According to PBEsol+SOC, Co$_{4}$Cu$_{3}$Pd [P-6m2, #187] (remark: another spin order may be lower) has a total spin moment of 7.03 μB per formula unit.
At the r2SCAN+rVV10 level, Cd$_{4}$O(OH)$_{3}$Cl$_{3}$ [C2/m, #12] shows a total spin moment of 0.00 μB per formula unit.
According to r2SCAN, WNiIr$_{2}$ [Cmcm, #63] has a total spin moment of 0.77 μB per formula unit.
According to r2SCAN, Fe$_{3}$Co$_{2}$ [R-3m, #166] has a total spin moment of 12.14 μB per formula unit.
At the HSE06+D3 level, RbInBr2 [Pnma] shows a total spin moment of 0.00 μB per formula unit.
At the r2SCAN level, La$_{12}$Ni$_{6}$Al [Im-3, #204] shows a total spin moment of 0.00 μB per formula unit.
At the r2SCAN+rVV10 level, NiScAlS4 [P2/c] shows a total spin moment of 0.00 μB per formula unit.
At the r2SCANh level, Ca$_{16}$HfGe$_{15}$N$_{32}$ [I-4, #82] shows a total spin moment of 0.00 μB per formula unit.
According to PBEsol, CoSi [Pmmn] has a total spin moment of 0.37 μB per formula unit.
According to r2SCAN, VW$_{4}$Mo$_{4}$ [Fmmm, #69] has a total spin moment of 0.00 μB per formula unit.
At the r2SCAN level, BaMg$_{2}$Se$_{2}$S [Cmc2$_{1}$, #36] shows a total spin moment of 0.00 μB per formula unit.
At the HSE06+D3 level, RaSnSeS$_{2}$ [Cmcm, #63] shows a total spin moment of 0.00 μB per formula unit.